| Compound | Symmetry | System | Method | Remark | Result | expt. |
|---|---|---|---|---|---|---|
| LiPa3O8 | Pm-3m | - | HSE | - | net magnetization 0.00 Bohr magnetons per atom | - |
| AsGe₂Te₃Y₆ | C2/m, monoclinic | - | r²SCAN+rVV10 | metallic, and in good metals electrons carry most of the heat | bulk-to-shear modulus ratio 1.50; longitudinal wave speed cL 4.77 km/s; transverse sound velocity 2.84 km/s; average sound velocity 3.14 km/s; Debye temperature θD 311 K; glass limit of κ_lat 0.64 W/mK | - |
| C₂N₅Ti₆Zr | Cm, monoclinic | -3% uniaxial strain along [010] | GGA-PBEsol | - | cell volume per atom 9.7 A^3/atom | - |
| CFN₅O₃S₅ | P1̄, triclinic | - | r²SCAN+rVV10 | - | nearest-neighbour C–O distance 1.22 angstrom; nearest-neighbour C–N distance 1.34 angstrom; nearest-neighbour S–O distance 1.43 angstrom; nearest-neighbour N–S distance 1.55 angstrom; nearest-neighbour S–F distance 1.60 angstrom | - |
| CoLa | I4₁/amd, tetragonal | - | r²SCAN | - | volumetric mass density 6.65 g cm⁻³; formation energy with respect to competing phases 114 meV/atom; E_coh 4.28 eV/atom; total density of states (TDOS) at EF 0.68 per eV per atom | - |
| CuSSb | Pmn2₁, orthorhombic | - | r²SCAN | metallic, and in good metals electrons carry most of the heat | bulk-to-shear modulus ratio 3.32; longitudinal wave speed cL 4.21 km/s; transverse sound velocity 1.95 km/s; average sound velocity 2.20 km/s; Debye temperature θD 243 K; glass limit of κ_lat 0.62 W/mK | - |
| C₁₆H₁₇BrO₄ | P2₁, monoclinic | - | r²SCAN+rVV10 | - | number of electrons in occupied 2p states per C atom 2.7; occupied C 2p band centre relative to the VBM -4.93 eV; number of electrons in occupied 1s states per H atom 0.7; occupied H 1s band centre relative to the VBM -5.22 eV; number of electrons in occupied 2p states per O atom 4.5; occupied O 2p band centre relative to the VBM -4.00 eV | - |
| Ca₃Ga₂N₄ | I4₁/acd, tetragonal | - | a learned potential, on slabs that it relaxed and DFT didn't | - | ⟨γ⟩_Wulff (MLIP-relaxed slabs, not DFT-relaxed) 1.39 J/m2; fractional contribution of the dominant facet family to the Wulff surface area, using MLFF-relaxed rather than DFT-relaxed slabs 51 %; equilibrium morphology flatness from MLFF-optimised slabs without DFT re-optimisation 1; Wulff shape elongation (MLIP-relaxed slabs, no DFT relaxation) 1.02; Wulff shape sphericity (MLIP-relaxed slabs, no DFT relaxation) 0.95 | - |
| C8H12Cl4FeN6 | P-1 | - | r²SCAN+rVV10 shifted to the HSE06 gap | - | calculated E_onset − Eg 0.05 eV; direct-transition absorption onset at α = 10 × 10⁴ cm⁻¹ 1.80 eV; ideal solar cell efficiency η (thickness L = 0.5 μm, direct absorption) 16.3 % | - |
| CaCu₃Fe₂O₁₂Sb₂ | Pn3̄, cubic | - | r²SCAN+U | - | depth of the other spin channel's band edge below the valence band maximum 0.10 eV; energy separation between the spin-up and spin-down conduction band minima 0.16 eV | - |
| ordered Sn₀.₂Ge₀.₈Te | Immm, orthorhombic | - | r²SCAN+rVV10 | - | reflectance trough wavelength 550 nm; R_min at the reflectivity dip 77 % | - |
| ordered CdS₀.₅Se₀.₅ | I4₁/amd, tetragonal | - | GGA-PBEsol | - | density of states within about 0.2 eV of the Fermi energy 0.243 states/eV per atom | - |
| a-Ti₄₂Zr₂₂N₃₆ (at.%) | - | - | r²SCAN | a learned potential made the glass; this method failed its lab check | overall thermal conductivity λ at 300 K 3.57 W/mK; electronic thermal conductivity κe at T = 300 K 2.93 W/mK; phonon thermal conductivity at 300 K 0.64 W/mK | - |
| Ga₁₀La₃Pt | Pmmm, orthorhombic | - | r²SCAN | - | density of states at the Fermi level 0.30 per eV per atom | - |
| Ca₆FGe₂N | Fm3̄m, cubic | hole transport | HSE06 + SOC | - | thermopower at 300 K for a doping level of 1e+18 cm⁻³ 359 uV/K; thermopower at 300 K for a doping level of 1e+19 cm⁻³ 181 uV/K; thermopower at 300 K for a doping level of 1e+20 cm⁻³ 77 uV/K; thermopower at 300 K for a doping level of 1e+21 cm⁻³ 27 uV/K | - |
| Ir₂MoRh | Ama2, orthorhombic | - | r²SCAN | - | real permittivity ε′ at 633 nm 11; ε2 at 633 nm 48 | - |
| YbV2O6 | C2/m | - | r²SCAN+U | - | nearest-neighbour V–O distance 1.70 angstrom; nearest-neighbour Yb–O distance 2.25 angstrom | - |
| CrB-type TaB(010)/orthorhombic BaTiO₃(100) | - | - | r²SCAN+rVV10 | this method failed a lab check: work of separation | work of separation (WoS) 3.27 J/m2 | - |
| cubic CdS(110)/tetragonal GeO₂(110) | - | - | r²SCAN+rVV10 | - | work of separation (WoS) 0.406 J/m2; shortest distance across the interface 2.35 angstrom; interfacial dipole shift -0.410 eV | - |
| rock-salt GaTe | Fm3̄m, cubic | - | TM | doubtful | density of states within about 0.4 eV of the Fermi energy 0.472 states/eV per atom | - |
| α-O₆P₂Zn | C2/c, monoclinic | nitrogen substituting for oxygen (N_O), site 8f at 0.15 0.49 0.46, in the growth that favours it most | r²SCAN with HSE06 band edges | further charges may be stable | formation energy (charge 0, Fermi level at VBM) 2.27 eV; formation energy (charge -1, Fermi level at VBM) 4.74 eV | - |
| L10 NiPt | - | - | r²SCAN | - | ΔEf -0.13 eV/atom | Pt0.5Ni0.5 (alloy, Fm-3m): formation enthalpy = -9.264 kJ/mol (298 K, solid solution, from solid Pt and Ni) |
| 6H-SZn | P6₃mc, hexagonal | zinc self-interstitial (Znᵢ), in the growth that favours it most | r²SCAN with HSE06 band edges | further charges may be stable | formation energy (charge +2, Fermi level at VBM) -1.29 eV; formation energy (charge +1, Fermi level at VBM) 0.97 eV; formation energy (charge 0, Fermi level at VBM) 3.36 eV | - |
| Ni6GaB2 | Immm | - | r²SCAN | - | density of states at the Fermi level 0.41 per eV per atom | - |
| Hg3SbI3 | Pm | - | r²SCAN+rVV10 | - | number of electrons in occupied 5d states per Hg atom 9.9; occupied Hg 5d band centre relative to the VBM -6.64 eV; number of electrons in occupied 5s states per Sb atom 1.8; occupied Sb 5s band centre relative to the VBM -9.20 eV; number of electrons in occupied 5p states per Sb atom 3.8; occupied Sb 5p band centre relative to the VBM -2.39 eV | - |
| La6Co2Pt | P-31m | - | r²SCAN | - | B0 23 GPa | - |
| RbLu(SO4)2 | P2/c | - | r²SCAN | - | mh at 2° to [001] 6.9 m_0; effective mass of holes in the b direction 40 m_0 | - |
| B1 IRb | - | - | HSEsol | - | B0 11 GPa | bulk modulus = 11 GPa (polycrystal, 298 K) |
| ZrSeS on PtSe2 | - | - | r²SCAN+rVV10 with HSE06 band edges | - | conduction band offset ΔEc (positive if lower in PtSe₂) -0.704 eV | - |
| Hf₀.₈Al₀.₂O₁.₁₆N₀.₅ on top of 4H-SiC | - | - | r²SCAN | a learned potential made the glass | density of the dielectric 8.576 g cm⁻³; relative permittivity of the insulating film at optical frequencies 4.804 | - |
| NiAg2Mn2O6 | R-3 | - | HSE | not the ground state | volumetric mass density 6.297 g cm⁻³; average nearest-neighbor distance ⟨dNN⟩ 2.029 angstrom; unit-cell edge length a 5.006 angstrom; lattice constant c 17.51 angstrom; mean distance d_avg of the 6 nearest atoms from the Ni site 2.054 angstrom | - |
| Ag₂CdCl₆Ge | R3, rhombohedral | - | r²SCAN+rVV10 | - | E_hull 64 meV/atom; E_coh 2.90 eV/atom; volumetric mass density 4.28 g cm⁻³ | - |